Simulation summary

HSEsol predicts that AgErS2 (R-3m) has a cell volume (hexagonal axes, Z = 3) of 245.0 Å³ and a volume per atom of 20.42 Å³.
r2SCAN meta-GGA predicts that AlNi2Si (P4/mmm) has a cell volume (Z = 1) of 45.12 Å³.
r2SCAN+U predicts that CoF4Pd (I41md) has a cell volume of 308.9 Å³, a number of atoms in the cell of 24 and a volume per atom of 12.87 Å³.
MACE-MPA-0 (machine-learned potential) gives V2Ru (C2/m) a cell volume (Z = 2) of 81.08 Å³.
r2SCAN+rVV10 gives Cu2SnTaTe5 (P1) a cell volume (Z = 4) of 1000 Å³ and a volume per atom of 27.79 Å³.
r2SCAN meta-GGA gives Li2O3Sn (C2/m) a cell volume of 238.3 Å³ and a number of atoms in the cell of 24.
DFT (PBE) gives rock-salt SnTe a cell volume (Z = 4) of 261.4 Å³.
SevenNet-0 (machine-learned potential) predicts that CuLaPdY (F-43m) has a cell volume (Z = 4) of 369.2 Å³.
r2SCAN meta-GGA predicts that InO3Ta (C2/m) has a cell volume of 680.0 Å³ and a number of atoms in the cell of 40.
DFT-LDA predicts that ordered Sn0.5Ge0.5Te (Cm) has a cell volume (8 atoms) of 226.7 Å³.
r2SCAN+rVV10 gives ordered Ga0.5Al0.5Sb (I-42d) a cell volume (16 atoms) of 461.1 Å³.
r2SCAN meta-GGA predicts that Al11Ga (P6/mmm) has a cell volume (12 atoms) of 198.7 Å³.
r2SCAN meta-GGA predicts that Hf4N3Zn2 (P-3m1) has a cell volume of 124.0 Å³ and a number of atoms in the cell of 9.
HSE06+D3 predicts that AlS2 (P-1) has a cell volume (Z = 2) of 140.0 Å³.
r2SCAN meta-GGA gives Be3CuScTi (R3m) a cell volume (hexagonal axes, Z = 3) of 223.9 Å³ and a volume per atom of 12.44 Å³.
r2SCAN meta-GGA gives RbK2PdF5 (P4/mbm) a cell volume of 318.1 Å³ and a number of formula units Z of 2.
rVV10 gives NiS3SnTi (P21/m) a cell volume (Z = 2) of 231.3 Å³ and a volume per atom of 19.27 Å³.
DFT (PBE) gives AgNb3 (Pm-3m) a cell volume (4 atoms) of 72.35 Å³.
SCAN+rVV10 gives Ta2O5 (Cmmm) a cell volume of 191.5 Å³, a number of atoms in the cell of 14 and a volume per atom of 13.68 Å³.
r2SCAN meta-GGA predicts that O6Pb2ScTa (C2/m) has a cell volume of 268.4 Å³ and a number of atoms in the cell of 20.
r2SCAN meta-GGA predicts that CaO9Si4 (C2) has a cell volume (56 atoms) of 786.8 Å³.
r2SCAN+rVV10 gives Rb2Sb2Se6Sn (P-3) a cell volume (Z = 1) of 351.1 Å³.
DFT (PBEsol) gives AlGaN3Y (Imm2) a cell volume (12 atoms) of 155.7 Å³.
DFT-LDA gives Li2Se2SnSrTe2 (Fmm2) a cell volume (Z = 4) of 839.5 Å³.
r2SCAN+U predicts that O7V4 (P21/c) has a cell volume of 474.3 Å³ and a number of atoms in the cell of 44.
MS2 gives FrCs3Pt2H4 (Amm2) a cell volume of 526.5 Å³ and a number of atoms in the cell of 20.
optB88-vdW gives Ba3O4Pt (I4/mmm) a cell volume of 296.1 Å³ and a number of formula units Z of 2.
r2SCAN meta-GGA gives Co3Ga8Pt2 (Cmmm) a cell volume (Z = 2) of 387.1 Å³.
MACE-MPA-0 (machine-learned potential) predicts that Li4N2Pb (I41/amd) has a cell volume (28 atoms) of 383.5 Å³.
r2SCAN meta-GGA gives BCW4 (P2/c) a cell volume (Z = 2) of 153.1 Å³.
PET-MAD-S 1.6 (machine-learned potential) predicts that ordered In0.5Ga0.5N (P-4m2) has a cell volume of 53.45 Å³ and a number of atoms in the cell of 4.
HSEsol gives alpha-P4S3 (Pnma) a cell volume of 1433 Å³ and a number of formula units Z of 8.